Simulation summary

formula & symmetry & system & functional & remark & result \\
\hline
CaSrGaSi & Amm2 & - & SCAN & doubtful & average v$_{F}$ 4.077 10⁵ m/s \\
rhombohedral O$_{45}$Sb$_{32}$ & R3m & - & r²SCAN+rVV10 & - & theoretical density 5.60 g/cm³; E$_{compound}$ − E$_{competing}$ phases 27 meV atom⁻¹; atomisation energy per atom 4.18 eV per atom \\
orthorhombic CaN$_{4}$WZn$_{2}$ & Pmn2$_{1}$ & at 600 K & r2SCAN & - & frequency below which phonons contribute 50% of κ$_{L}$ 55 cm^-1; frequency below which phonons contribute 90% of κ$_{L}$ 130 cm^-1 \\
CuNiCoSe4 & Imma & - & r2SCAN & - & elastic modulus c$_{11}$ 149 GPa; elastic modulus c$_{12}$ 70.4 GPa; elastic modulus c$_{13}$ 70.8 GPa; elastic modulus c$_{22}$ 145 GPa; elastic modulus c$_{23}$ 74.7 GPa; elastic modulus c$_{33}$ 143 GPa \\